Calculated properties

compound, symmetry, theory, remark, result
zinc(II) iodide (ZnI₂), P3̄m1, r²SCAN+D3(BJ), -, unit cell volume (Z = 1) 96.08 Å³
PbGe₂S₃, P2₁/c, r²SCAN+rVV10, -, unit-cell volume 552.5 Å³; number of atoms in the cell 24; volume per atom 23.02 Å³
MgZr₂Pd₂, P4/mbm, DFT-r2SCAN, -, unit cell volume 193.4 Å³; number of atoms in the cell 10
CaCd2P2, P-3m1, r²SCAN+rVV10, -, unit cell volume (5 atoms) 110.5 Å³; volume per atom 22.11 Å³
Ti₆PtPd, Pm3̄, PET-OMAD-S (machine-learned potential), -, unit cell volume 124.0 Å³; number of atoms in the cell 8
Sr₂HfZrO₆, P4/mmm, vdW-DF-C09, -, volume of the conventional unit cell 139.6 Å³; number of formula units Z 1; volume per atom 13.96 Å³
FeC₆Sn₂N₆, P3̄, MACE-MPA-0+D3(BJ) (machine-learned potential), doubtful: it relaxed to a cell whose proportions differ from the given one's by over 8%, unit-cell volume 239.9 Å³; number of atoms in the cell 15
ZrAl₂N, Cmmm, DFT-r2SCAN, -, unit cell volume (Z = 2) 111.3 Å³
Ru₄CuAl₅, P4/mmm, PET-OMAD-S (machine-learned potential), -, cell volume 130.9 Å³; number of formula units Z 1
ScMgAu, Pnma, DFT-r2SCAN, -, unit cell volume 236.4 Å³; number of atoms in the cell 12
high quartz (silicon(IV) oxide), -, DFT-PBEsol, -, cell volume V (9 atoms) 124.7 Å³
AgInSn, F4̄3m, DFT-PBEsol, -, unit cell volume (Z = 4) 288.9 Å³
Ac₂H₂SeS, P3̄m1, DFT-r2SCAN, -, volume of the conventional unit cell 127.3 Å³; number of atoms in the cell 6
MnFeTi₄O₈, F4̄3m, PET-OMat-S (machine-learned potential), -, unit cell volume 644.1 Å³; number of atoms in the cell 56
U2RuGa8, P4/mmm, DFT-r2SCAN, -, cell volume (Z = 1) 204.2 Å³; volume per atom 18.56 Å³
Ca₂AlTaO₆, P2₁/c, PBE0, -, unit cell volume (20 atoms) 221.2 Å³; volume per atom 11.06 Å³
Hf₆NbIr₅, Cmmm, DFT-r2SCAN, -, conventional cell volume 421.7 Å³; number of atoms in the cell 24; volume per atom 17.57 Å³
CoNiCu, P3m1, DFT-PBE, -, volume of the unit cell (3 atoms) 33.69 Å³; volume per atom 11.23 Å³
TiMoIr₃Co₃, Pm, DFT-PBE, -, unit cell volume (Z = 1) 105.3 Å³
BiMn2O5, Pbam, "PBEsol, at 300 K with vibrations, on the crystal relaxed again in that", -, volume of the conventional unit cell (32 atoms) 368.0 Å³
Lu₃Ni₂B₂C₃, I4/mmm, DFT-r2SCAN, -, unit cell volume (20 atoms) 241.8 Å³
Ti, P6/mmm, RPBE, -, unit-cell volume (3 atoms) 52.95 Å³; volume per atom 17.65 Å³
TiW₂O₇, P1̄, r²SCAN+U+rVV10, -, unit cell volume (Z = 2) 223.4 Å³
dititanium carbide (Ti₂C), R3̄m, DFT-r2SCAN, -, "conventional cell volume (hexagonal axes, Z = 3) 118.7 Å³"
HfZr₅N₆, P6̄m2, PET-OMAD-S (machine-learned potential), -, cell volume (Z = 1) 140.0 Å³
Li₂HfS₃, C2/m, DFT-r2SCAN, -, cell volume (Z = 4) 427.0 Å³; volume per atom 17.79 Å³
NaPa₂WO₈, Cmmm, DFT-r2SCAN, -, unit cell volume (24 atoms) 337.0 Å³
CaY₃, Pmm2, DFT-PBEsol, -, unit cell volume 130.3 Å³; number of formula units Z 1
BeAg2GeTe4, Ama2, DFT-PBEsol, -, unit-cell volume 898.5 Å³; number of formula units Z 4
MgScGa₆, P4/mmm, N12, -, volume of the conventional unit cell (8 atoms) 134.5 Å³
Na₂Cr₂SbS₆, C2/m, DFT-r2SCAN, -, conventional cell volume (Z = 2) 453.2 Å³
Sr₂ZrSnO₆, P4/mmm, MACE-MPA-0 (machine-learned potential), -, cell volume V 143.2 Å³; number of formula units Z 1